DFT results

HSE06 predicts that a Si-for-Al substitution in amorphous aluminum-hafnium-oxygen (25 at.% Al, 12.5 at.% Hf and 62.5 at.% O) (mean over sites) (remark: this method missed its lab check; a learned potential made the glass; only 3 of 6 sites gave a value) has an E_vert(0→+1) referenced to the valence band maximum of 2.23 eV and a vertical charge transition level below the CBM, charge 0 to +1 of 3.48 eV.